Computed values

## cubic ScPtSb (110) with an orthorhombic Ti3B4 (001) overlayer
r2SCAN+rVV10 results
remark: this method failed a lab check: work of separation
work of separation: 2.44 J/m²

## BiCuSF2 (Cmcm), positive charge carriers (holes)
HSE06+SOC results
highest power factor over relaxation time (with a coefficient of at least 100 microvolt per K, 300 K): 4.5 ×10¹⁰ W/(m K² s)

## Y4RuIr3 (P4/mmm)
r2SCAN results
elastic constant (C11): 181 GPa
elastic constant (C12): 124 GPa
elastic constant (C13): 99.9 GPa
elastic constant (C33): 207 GPa
elastic constant (C44): 55.5 GPa
elastic constant (C66): 56.4 GPa

## TlCoSbF6 (P3)
HSE06 results
computed least direct gap: 4.84 eV
computed band gap with spin-orbit coupling: 4.79 eV

## KSeO3F (P-3m1)
HSE06 results
computed band gap: 5.7 eV

## LaAuAs (P63/mmc)
PET-MAD-S 1.6 (machine-learned potential) results
shear modulus (Hill average): 25.55 GPa
Young's modulus (Hill average): 68.39 GPa
elastic constant C11: 105.4 GPa
elastic constant C12: 63.97 GPa
elastic constant C13: 51.36 GPa
elastic constant C33: 94.06 GPa

## Fm-3m HgF2(110) on F-43m SiC(110)
r2SCAN+rVV10 results
work of separation: 3.82 J/m²
shortest distance across: 1.62 Å

## ScInTe3 (R3m)
the RPA on formation and cohesion (on r2SCAN's orbitals) results
formation energy by the RPA: -0.888 eV per atom
cohesive energy by the RPA: 3.50 eV per atom

## CoZn3 (P6_3/mmc)
r2SCAN results
lead of the lowest order, collinear or not, over parallel spins: 68 meV per magnetic atom

## Sr2YTaO6 (I4/m)
r2SCAN results
electron effective mass: 0.86 m_e

## BaAu4In2Bi (R-3m)
r2SCAN results
computed band gap with spin-orbit coupling: 0.00 eV

## HfZr2Se4 (C2/m)
r2SCAN results
volume: 23 Å³/atom